First-principles data

compound	space group	system	functional	remark	calculated band gap [eV]
MgSc2Pt2	No. 71	-	HSE06	-	0.00
KNa2As	No. 225	-	HSE06	-	1.19
Li3PrPm2Te6	No. 12	-	r²SCAN+rVV10	4f levels left out	1.01
MnGe2Se4	No. 12	-	HSE06+D3	-	1.33
HgZn4STe4	No. 82	-	HSE06	-	1.85
Sb2SeSI2	No. 6	-	HSE06	-	1.78
AlP3	No. 166	-	HSE06	-	0.00
BaCu(SeO3)2	No. 14	-	r²SCAN	-	1.53
Zn3Si4H4Br6	No. 164	-	r²SCAN+rVV10	-	1.49
GeHfO4	No. 20	-	TASK	-	7.16
Rb2NpSe3	No. 12	-	HSE06	-	2.20
(110) HfTaMn2 surface	No. 123	film thickness 6.5 Å	r²SCAN	-	0.00